According to r2SCAN + SOC, p-type carriers in tetragonal MgCuAs (space group P4/nmm, #129) (remark: The undoped crystal's own electrons and holes change the coefficient by 10 μV/K or more up to 10¹⁹ per cm³ at 300 K, up to 10²⁰ at 600 K and up to 10²⁰ at 900 K, and the second set's often at heavier doping and lower temperature too. Those values hang on the gap, and on giving electrons and holes the same relaxation time. r2SCAN usually makes a gap too narrow. HSE06 gives these bands a gap of 0.16 eV) has a thermoelectric power (TEP) at 300 K with doping of 1e+18 per cubic centimetre of 139 μV/K, a thermoelectric power (TEP) at 300 K with doping of 1e+19 per cubic centimetre of 231 μV/K, a thermoelectric power (TEP) at 300 K with doping of 1e+20 per cubic centimetre of 105 μV/K and a thermoelectric power (TEP) at 300 K with doping of 1e+21 per cubic centimetre of 23 μV/K.

At the HSE06 + SOC level, conduction-band electrons in tetragonal silica (SiO2) (space group I-42d, #122) shows a thermoelectric power (TEP) at 300 K with doping of 1e+18 per cubic centimetre of -416 μV/K, a thermoelectric power (TEP) at 300 K with doping of 1e+19 per cubic centimetre of -224 μV/K and a thermoelectric power (TEP) at 300 K with doping of 1e+20 per cubic centimetre of -74 μV/K.

According to r2SCAN + SOC, p-type carriers in monoclinic FeRuTe4 (space group P2/m, #10) (remark: The undoped crystal's own electrons and holes change the coefficient by 10 μV/K or more up to 10¹⁹ per cm³ at 600 K and up to 10²⁰ at 900 K, and the second set's often at heavier doping and lower temperature too. Those values hang on the gap, and on giving electrons and holes the same relaxation time. r2SCAN usually makes a gap too narrow) has a thermoelectric power (TEP) at 300 K with doping of 1e+18 per cubic centimetre of 442 μV/K, a thermoelectric power (TEP) at 300 K with doping of 1e+19 per cubic centimetre of 249 μV/K, a thermoelectric power (TEP) at 300 K with doping of 1e+20 per cubic centimetre of 93 μV/K and a thermoelectric power (TEP) at 300 K with doping of 1e+21 per cubic centimetre of 34 μV/K.

According to HSE06 + SOC, p-type carriers in monoclinic Bi2Ge3S6 (space group C2/m, #12) has a thermoelectric power (TEP) at 300 K with doping of 1e+18 per cubic centimetre of 353 μV/K, a thermoelectric power (TEP) at 300 K with doping of 1e+19 per cubic centimetre of 187 μV/K and a thermoelectric power (TEP) at 300 K with doping of 1e+20 per cubic centimetre of 115 μV/K.

At the r2SCAN + SOC level, holes in SrSnTe2 (space group P4/mmm) (remark: The undoped crystal's own electrons and holes change the coefficient by 10 μV/K or more up to 10¹⁸ per cm³ at 600 K and up to 10¹⁹ at 900 K, and the second set's often at heavier doping and lower temperature too. Those values hang on the gap, and on giving electrons and holes the same relaxation time. r2SCAN usually makes a gap too narrow. HSE06 gives these bands a gap of 0.50 eV) shows a thermoelectric power (TEP) at 300 K with doping of 1e+18 per cubic centimetre of 225 μV/K, a thermoelectric power (TEP) at 300 K with doping of 1e+19 per cubic centimetre of 96 μV/K and a thermoelectric power (TEP) at 300 K with doping of 1e+20 per cubic centimetre of 81 μV/K.

According to HSE06 + SOC, conduction-band electrons in orthorhombic SnSiP3 (space group Pnma, #62) has a thermoelectric power (TEP) at 300 K with doping of 1e+18 per cubic centimetre of 0 μV/K, a thermoelectric power (TEP) at 300 K with doping of 1e+19 per cubic centimetre of 0 μV/K, a thermoelectric power (TEP) at 300 K with doping of 1e+20 per cubic centimetre of 1 μV/K and a thermoelectric power (TEP) at 300 K with doping of 1e+21 per cubic centimetre of 1 μV/K.

According to r2SCAN + SOC, p-type carriers in cubic Rb2LiDyBr6 (space group Fm-3m, #225) has a thermoelectric power (TEP) at 300 K with doping of 1e+18 per cubic centimetre of 640 μV/K, a thermoelectric power (TEP) at 300 K with doping of 1e+19 per cubic centimetre of 443 μV/K, a thermoelectric power (TEP) at 300 K with doping of 1e+20 per cubic centimetre of 256 μV/K and a thermoelectric power (TEP) at 300 K with doping of 1e+21 per cubic centimetre of 105 μV/K.

According to r2SCAN + SOC, p-type carriers in monoclinic RbAuI3 (space group C2/m, #12) (remark: The undoped crystal's own electrons and holes change the coefficient by 10 μV/K or more up to 10¹⁹ per cm³ at 600 K and up to 10²⁰ at 900 K, and the second set's often at heavier doping and lower temperature too. Those values, of which some even have their sign reversed, hang on the gap, and on giving electrons and holes the same relaxation time. r2SCAN usually makes a gap too narrow. HSE06 gives these bands a gap of 0.79 eV) has a thermoelectric power (TEP) at 300 K with doping of 1e+18 per cubic centimetre of 510 μV/K, a thermoelectric power (TEP) at 300 K with doping of 1e+19 per cubic centimetre of 317 μV/K, a thermoelectric power (TEP) at 300 K with doping of 1e+20 per cubic centimetre of 152 μV/K and a thermoelectric power (TEP) at 300 K with doping of 1e+21 per cubic centimetre of 39 μV/K.